DFT results

According to r²SCAN+U+rVV10, tetragonal Cs$_2$TiBr$_4$ [I4/mmm, No. 139] has a total magnetic moment per atom of 0.00 Bohr magnetons per atom. According to r2SCAN meta-GGA, rhombohedral W$_2$Co$_3$Ni$_3$ [R32, No. 155] has a total magnetic moment per atom of 0.00 Bohr magnetons per atom. At the r2SCAN meta-GGA level, Ca4MgTe3Se2 [Cm] shows a total magnetic moment per atom of 0.00 Bohr magnetons per atom. According to r2SCAN meta-GGA, tetragonal WMn$_2$Pt$_9$ [P4/mmm, No. 123] has a total magnetic moment per atom of 0.00 Bohr magnetons per atom. At the r²SCAN+U level, NaCaMgCrSi4O12 [C2] shows a total magnetic moment per atom of 0.15 Bohr magnetons per atom. According to r2SCAN meta-GGA, tetragonal Ni$_5$B$_3$ [I4/mcm, No. 140] has a total magnetic moment per atom of 0.00 Bohr magnetons per atom. At the r2SCAN meta-GGA level, rhombohedral Na$_4$UHf$_3$S$_8$ [R$\bar{3}$m, No. 166] shows a total magnetic moment per atom of 0.00 Bohr magnetons per atom. According to r²SCAN+U, monoclinic Li$_2$CdUCl$_8$ [P2/m, No. 10] has a total magnetic moment per atom of 0.17 Bohr magnetons per atom. At the r2SCAN meta-GGA level, the (110) surface of tetragonal Sc$_5$Co$_4$Sn [P4/mmm, No. 123] (film 8.7 angstroms in thickness) (remark: doubtful) shows a total magnetic moment per atom of 0.23 Bohr magnetons per atom. At the r²SCAN+U+rVV10 level, rhombohedral Cs$_4$MnAs$_2$Cl$_{12}$ [R$\bar{3}$m, No. 166] shows a total magnetic moment per atom of 0.00 Bohr magnetons per atom. According to PBEsol+SOC, RuCo2Ni2 [C2/m] has a total magnetic moment per atom of 0.84 Bohr magnetons per atom. At the r²SCAN+rVV10 level, K4HgP2 [R-3m] shows a total magnetic moment per atom of 0.00 Bohr magnetons per atom.